Task: estimate the r²SCAN+D3(BJ) result for S (C2/m, #12).
Answer: unit cell volume (16 atoms) 378.2 Å³ and volume per atom 23.64 Å³

Q: What does DFT-PBEsol give for Nb₃W₂Mo (P4mm, #99)?
A: The unit cell volume (Z = 1) is 98.52 Å³.

Task: estimate the r²SCAN+rVV10 result for NaSrAs (P6̄2m, #189).
Answer: volume of the unit cell (Z = 3) 240.2 Å³

Q: What does WC give for Fe₅Si (P3̄m1, #164)?
A: The unit cell volume (6 atoms) is 64.24 Å³.